First-principles data

[r²SCAN] Sr2MgIn in Cmcm: energy above the convex hull = 0.0 meV per atom, cohesive energy Ec = 2.29 eV atom⁻¹, electronic DOS g(EF) = 0.50 per eV per atom, bare linear specific-heat coefficient γb = 4.68 mJ/(mol K²), mass per unit volume = 3.75 g/cm³
[r²SCAN] Y6CoS4 in Cmcm: energy above the convex hull = 0.0 meV per atom, cohesive energy Ec = 5.43 eV atom⁻¹, electronic DOS g(EF) = 0.42 per eV per atom, bare linear specific-heat coefficient γb = 10.8 mJ/(mol K²), mass per unit volume = 4.81 g/cm³
[PBEsol] chalcopyrite copper gallium telluride (CuGaTe2) in I-42d: αV/3 (300 K) = 8.113 ×10⁻⁶ K⁻¹, overall Grueneisen parameter (T = 300 K) = 0.925, Cp at 300 K = 96.48 J/(mol K), S at 298.15 K = 161.08 J/(mol K); vs observed: linear thermal expansion coefficient = 6.9 10⁻⁶/K (chalcopyrite, 300 K)
[r2SCAN+rVV10] NbS3 in P21/m: energy above the convex hull = 49 meV per atom, cohesive energy Ec = 4.92 eV atom⁻¹, electronic DOS g(EF) = 0.29 per eV per atom, bare linear specific-heat coefficient γb = 2.72 mJ/(mol K²), mass per unit volume = 4.32 g/cm³; vs observed: NbS3 (distorted ZrSe3 type, P-1): density = 4.143 g/cm³
[r²SCAN] Sr2AuGeSi2 in Fmmm: energy above the convex hull = 0.0 meV per atom, cohesive energy Ec = 4.07 eV atom⁻¹, electronic DOS g(EF) = 0.11 per eV per atom, bare linear specific-heat coefficient γb = 1.62 mJ/(mol K²), mass per unit volume = 5.77 g/cm³, SOC-corrected formation energy = -0.714 eV atom⁻¹
[r²SCAN] Zr4GeC2Sb in P-6m2: energy above the convex hull = 41 meV per atom, cohesive energy Ec = 6.44 eV atom⁻¹, electronic DOS g(EF) = 0.48 per eV per atom, bare linear specific-heat coefficient γb = 9.04 mJ/(mol K²), mass per unit volume = 7.01 g/cm³, SOC-corrected formation energy = -0.893 eV atom⁻¹
[r2SCAN+rVV10] Sc4PI5 in C2/m: energy above the convex hull = 7 meV per atom, cohesive energy Ec = 4.16 eV atom⁻¹, electronic DOS g(EF) = 0.33 per eV per atom, bare linear specific-heat coefficient γb = 7.9 mJ/(mol K²), mass per unit volume = 4.90 g/cm³, SOC-corrected formation energy = -1.380 eV atom⁻¹
[r²SCAN] ZrTiNb3 in Cmcm: energy above the convex hull = 109 meV per atom, cohesive energy Ec = 5.83 eV atom⁻¹, electronic DOS g(EF) = 1.61 per eV per atom, bare linear specific-heat coefficient γb = 19.05 mJ/(mol K²), mass per unit volume = 7.42 g/cm³
[r2SCAN+U] Ba2Sr6Cu3Co5O24 in P2: energy above the convex hull = 120 meV per atom, electronic DOS g(EF) = 0.40 per eV per atom, bare linear specific-heat coefficient γb = 37.6 mJ/(mol K²), mass per unit volume = 5.99 g/cm³
[PBEsol+DMFT] LaNi2As2 in P-3m1: γ = 10.175 mJ/(mol K²)
[r²SCAN] LiYSiO4 in P21/c: phonon contribution to the entropy (T = 50 K) = 4.2 J/(mol K), phonon contribution to the entropy (T = 100 K) = 20.3 J/(mol K), phonon contribution to the entropy (T = 200 K) = 65.8 J/(mol K), phonon contribution to the entropy (T = 298 K) = 107.8 J/(mol K), phonon contribution to the entropy (T = 600 K) = 205.8 J/(mol K), phonon contribution to the entropy (T = 1000 K) = 289.1 J/(mol K)
[r²SCAN] ZrTi2Rh3 in P4/mmm: energy above the convex hull = 28 meV per atom, cohesive energy Ec = 6.06 eV atom⁻¹, electronic DOS g(EF) = 0.67 per eV per atom, bare linear specific-heat coefficient γb = 9.48 mJ/(mol K²), mass per unit volume = 8.75 g/cm³